* tetragonal VHfSb [I4/mmm]: r2SCAN volume of the conventional unit cell (12 atoms) 230.1 Å³
* tetragonal AlNiSrSi2 [I-4m2]: r2SCAN volume of the conventional unit cell (10 atoms) 175.9 Å³
* tetragonal LiBGeO4 [I-4]: SevenNet-l3i5 (machine-learned potential) volume of the conventional unit cell 145.5 Å³, number of atoms in the cell 14
* MgZnTe2 [P-4m2]: SevenNet-l3i5 (machine-learned potential) volume of the conventional unit cell 128.3 Å³, number of formula units Z 1
* monoclinic AgAuSb4 [P2/m]: r2SCAN volume of the conventional unit cell (6 atoms) 151.3 Å³
* trigonal Ti3NiZnMgO9 [P3]: r2SCAN+U volume of the conventional unit cell (30 atoms) 307.2 Å³, volume per atom 10.24 Å³
* triclinic C5H9Cl4Hg2NO2 [P1]: r2SCAN+D3(BJ) volume of the conventional unit cell (46 atoms) 612.5 Å³
* Pb3ZnTe4 [P-43m]: SevenNet-l3i5 (machine-learned potential) volume of the conventional unit cell (Z = 1) 346.8 Å³